DFT results

| Formula | Space group | Case | Method | Remark | Result | observed |
|---|---|---|---|---|---|---|
| amorphous AlHfZrOxNy (Al:Hf:Zr = 76:13:11, O:N = 63:37) | - | - | r2SCAN+rVV10 | a learned potential made the glass | ρ 4.48 g/cc | - |
| Lu2IrB2 | P4/mbm | - | DFT (r2SCAN) | - | mass density 13.21 g/cc; energy above the convex hull of competing phases 155 meV/atom; cohesive energy 6.34 eV/atom; density of states at the Fermi energy 0.30 per eV per atom | - |
| Au3Li | P4/mmm | - | DFT (r2SCAN) | - | mass density 15.13 g/cc; mean nearest-neighbour distance 2.766 angstrom; cell parameter a 2.813 angstrom; unit cell dimension c 8.292 angstrom; mean bond length between the Li site and its 12 nearest neighbours 2.772 angstrom | - |
| LuZnF5 | C2/c | - | DFT (r2SCAN) | - | mass density 5.35 g/cc; energy above the convex hull of competing phases 121 meV/atom; cohesive energy 4.96 eV/atom | - |
| amorphous W0.71Ni0.22Pt0.07 | - | - | DFT (r2SCAN) | a learned potential made the glass | ρ 17.373 g/cc; ⟨CN⟩ 12.512; avg. bond length 2.780 angstrom; formation energy 0.263 eV/atom | - |
| InGe2Te3 | P-3m1 | - | DFT (PBEsol) | - | mass density 6.651 g/cc; mean nearest-neighbour distance 2.970 angstrom; cell parameter a 4.223 angstrom; unit cell dimension c 10.39 angstrom; mean bond length between the Ge site and its 6 nearest neighbours 2.954 angstrom | - |
| GaAl2As3 | I-4m2 | - | r2SCAN+rVV10 | - | mass density 4.26 g/cc; energy above the convex hull of competing phases 3 meV/atom; cohesive energy 3.83 eV/atom | - |
| CaRh2O4 | Fd-3m | - | DFT (r2SCAN) | - | mass density 5.90 g/cc; energy above the convex hull of competing phases 67 meV/atom; cohesive energy 5.07 eV/atom | - |
| Y3VO7 | C2221 | - | DFT (r2SCAN) | - | mass density 5.12 g/cc | - |
| CaIr2O5 | C2/m | - | DFT (r2SCAN) | - | mass density 9.11 g/cc; energy above the convex hull of competing phases 156 meV/atom; cohesive energy 5.20 eV/atom; density of states at the Fermi energy 0.35 per eV per atom | - |
| La4AgAl | P21/m | - | DFT (r2SCAN) | - | mass density 6.23 g/cc; bulk modulus (K) 36.5 GPa | - |
| amorphous Al53Si29B18 oxide | - | - | r2SCAN+rVV10 | a learned potential made the glass | ρ 2.585 g/cc; elastic modulus (E) 89.214 GPa; avg. CN of cations 4.061; avg. bond length 1.690 angstrom; formation energy -2.973 eV/atom | - |
| ScInSe3 | Cmc21 | - | r2SCAN+rVV10 | - | mass density 5.16 g/cc | - |
| Na4SiO4 | P-1 | - | DFT (r2SCAN) | - | mass density 2.69 g/cc; energy above the convex hull of competing phases -71 meV/atom; cohesive energy 4.54 eV/atom | density 2.5 g/cm³ |
| Ga3SeS2 | P-1 | - | r2SCAN+D3(BJ) | - | mass density 4.306 g/cc; mean nearest-neighbour distance 2.352 angstrom; cell parameter a 6.312 angstrom; unit cell dimension b 6.313 angstrom; unit cell dimension c 8.157 angstrom; mean interatomic distance between sulfur and its 3 nearest neighbouring atoms 2.334 angstrom | - |
| NaF2 | I4/mmm | - | DFT (r2SCAN) | - | mass density 2.77 g/cc; energy above the convex hull of competing phases 49 meV/atom; cohesive energy 2.88 eV/atom | - |
| Ca2TiVN4 | P4mm | - | DFT (r2SCAN) | - | mass density 3.70 g/cc; energy above the convex hull of competing phases 81 meV/atom | - |
| Ti3W7N12 | P-31m | - | DFT (r2SCAN) | - | mass density 11.75 g/cc; cohesive energy 6.57 eV/atom; density of states at the Fermi energy 0.39 per eV per atom | - |
| Gd3MnO7 | Cmcm | - | DFT (r2SCAN) | - | mass density 7.75 g/cc; energy above the convex hull of competing phases 66 meV/atom; cohesive energy 6.28 eV/atom; density of states at the Fermi energy 0.49 per eV per atom | - |
| W2RhZn | Pmma | - | DFT (r2SCAN) | - | mass density 15.07 g/cc; energy above the convex hull of competing phases 71 meV/atom; cohesive energy 5.88 eV/atom; density of states at the Fermi energy 0.49 per eV per atom | - |
| Sc2Fe3Si | P63/mmc | - | DFT (r2SCAN) | - | mass density 5.45 g/cc; energy above the convex hull of competing phases -46 meV/atom; cohesive energy 4.89 eV/atom; density of states at the Fermi energy 0.20 per eV per atom | - |
| Cu4ZnSn | F-43m | - | DFT (r2SCAN) | - | mass density 8.82 g/cc; energy above the convex hull of competing phases 77 meV/atom; cohesive energy 3.36 eV/atom; density of states at the Fermi energy 0.20 per eV per atom | - |
| CdIn2GeSb4 | I-42m | - | DFT (PBEsol) | - | mass density 5.707 g/cc; mean nearest-neighbour distance 2.717 angstrom; cell parameter a 6.439 angstrom; unit cell dimension c 12.66 angstrom; mean interatomic distance between antimony and its 4 nearest neighbouring atoms 2.774 angstrom | - |
| Mg2Ti3N2 | P63/mmc | - | DFT (r2SCAN) | - | mass density 3.72 g/cc; energy above the convex hull of competing phases 99 meV/atom; cohesive energy 4.96 eV/atom; density of states at the Fermi energy 0.48 per eV per atom | - |
| Ti2Ta2NbWCo2 | P-4m2 | (2,2) superlattice | DFT (r2SCAN) | - | mass density 11.72 g/cc; mean nearest-neighbour distance 2.694 angstrom; cell parameter a 4.403 angstrom; unit cell dimension c 12.46 angstrom; mean interatomic distance between niobium and its 8 nearest neighbouring atoms 2.701 angstrom; mean interatomic distance between tungsten and its 8 nearest neighbouring atoms 2.692 angstrom | - |
| TaCoRh2 | P4/mmm | - | DFT (r2SCAN) | - | mass density 13.3 g/cc | - |
| Y4C7 | P21/c | - | DFT (r2SCAN) | - | mass density 4.58 g/cc; energy above the convex hull of competing phases -36 meV/atom; cohesive energy 6.79 eV/atom; density of states at the Fermi energy 0.00 per eV per atom | - |
| C16H12N8Se2 | P-1 | - | r2SCAN+D3(BJ) | - | mass density 1.974 g/cc; mean nearest-neighbour distance 1.196 angstrom; cell parameter a 5.550 angstrom; unit cell dimension b 7.605 angstrom; unit cell dimension c 9.801 angstrom; mean bond length between the Se site and its 2 nearest neighbours 1.882 angstrom | - |
| Ba3Fe2O6 | P21/c | - | r2SCAN+U | - | mass density 4.65 g/cc; energy above the convex hull of competing phases 77 meV/atom | - |
| NaNi4As3 | P4/mmm | - | DFT (r2SCAN) | - | mass density 6.74 g/cc; energy above the convex hull of competing phases 40 meV/atom; cohesive energy 3.86 eV/atom; density of states at the Fermi energy 0.59 per eV per atom | - |
| CoNiAl2 | Pmma | - | DFT (r2SCAN) | - | mass density 6.201 g/cc; mean nearest-neighbour distance 2.451 angstrom; cell parameter a 4.039 angstrom; unit cell dimension b 2.814 angstrom; unit cell dimension c 8.086 angstrom; mean bond length between the Co site and its 14 nearest neighbours 2.619 angstrom | - |
| Ba3Mo2O9 | R-3c | - | DFT (r2SCAN) | - | mass density 6.01 g/cc; energy above the convex hull of competing phases 7 meV/atom; cohesive energy 5.84 eV/atom | - |